* alpha-Al₄SiC₄: DFT-r2SCAN rms displacement of Al along c at 298 K 0.063 Å, Al RMS displacement ⊥ c at 298 K 0.062 Å, rms displacement of Si along c at 298 K 0.053 Å, Si RMS displacement ⊥ c at 298 K 0.055 Å, rms displacement of C along c at 298 K 0.060 Å, C RMS displacement ⊥ c at 298 K 0.060 Å
* TmCrTeO₆ (P3̄1c): r2SCAN+U rms displacement of O along c at 298 K 0.076 Å, O RMS displacement ⊥ c at 298 K 0.071 Å
* LaBiO₃ (Pnma): DFT-r2SCAN u_rms(La) along a at 298 K 0.084 Å, rms vibrational amplitude of La in the b direction at 298 K 0.083 Å, rms displacement of La along c at 298 K 0.085 Å, u_rms(Bi) along a at 298 K 0.083 Å, rms vibrational amplitude of Bi in the b direction at 298 K 0.109 Å, rms displacement of Bi along c at 298 K 0.080 Å
* CrRhGeO₆ (P4₂nm): r2SCAN+U rms displacement of Cr along c at 298 K 0.047 Å, Cr RMS displacement ⊥ c at 298 K 0.053 Å, rms displacement of Rh along c at 298 K 0.042 Å, Rh RMS displacement ⊥ c at 298 K 0.046 Å, rms displacement of Ge along c at 298 K 0.049 Å, Ge RMS displacement ⊥ c at 298 K 0.055 Å